Simulation summary

* CaZrTi2O7 in P-1: r2SCAN net moment 0.0 μB per atom
* Li3Rh2US6 in C2/m: r2SCAN net moment 0.0 μB per atom
* Ga23Si2As12P11 in P3m1: HSE06 net moment 0.0 μB per atom
* FeTaO4 in Pna21: r²SCAN+U net moment 0.0 μB per atom
* Ca2Y3Bi4Hf3O8 in Amm2: PBEsol net moment 0.0 μB per atom
* Au5Zn in R32: r2SCAN net moment 0.0 μB per atom
* FePt2Ni in P4/mmm, +0.75% biaxial strain in the (001) plane: rMS-RPBEl net moment 1.3 μB per atom
* CaAl3(NO2)F12 in R-3m: r²SCAN+rVV10 net moment 0.0 μB per atom
* Cu2FeTi3(PO4)6 in P1: r²SCAN+U net moment 0.2 μB per atom
* YFe4Cu3O12 in Im-3, spins up-up-down-down: PBEsol (remark: doubtful) net moment 0.0 μB per atom
* LiTiO2 in Pmc21: r2SCAN net moment 0.1 μB per atom
* TaO2Br in Cmcm: HSE06 net moment 0.0 μB per atom